Cu2GeTe3 (Imm2)
functional: PBEsol
remark: without LO-TO splitting
maximum zone-center phonon frequency (no LO-TO splitting): 218 cm-1